Within LDA, Li2TaNbO6 [R3] is found to have a volume of the conventional unit cell (hexagonal axes) of 306.4 Å³ and a number of formula units Z of 3.
Hg5SSe2Te2 [Imm2] was studied in Stillinger-Weber (force field), where its cell volume equals 591.8 Å³ and its number of formula units Z equals 2.
Within r²SCAN, Sc3SbTe3 [Pm-3m] is found to have a unit cell volume (7 atoms) of 198.7 Å³.
Within r²SCAN, HfTi5B4N4 [R-3m] is found to have a unit cell volume (hexagonal axes) of 394.4 Å³ and a number of formula units Z of 3.